First-principles data

Compound & Symmetry & System & Functional & Result \\
\hline
CaMoO4 & P4/nbm & - & PBEsol & median of the optical transition energies 7.039 eV \\
β-PbO & Pbcm & +1% uniaxial strain parallel to [010] & AK13 & median of the optical transition energies 6.078 eV \\
Mg2BeSeTe2 & Imm2 & +2.4% biaxial strain parallel to (010), zero out-of-plane strain & PBEsol & median of the optical transition energies 4.976 eV; E(ε) − E(0) 9.235 meV atom⁻¹; mean in-plane normal stress in the tension-positive convention 2.223 GPa \\
Ge-III & - & - & HSE06 & median of the optical transition energies 2.949 eV \\
RbFr3BrCl3 & Amm2 & - & mBEEF & median of the optical transition energies 11.33 eV \\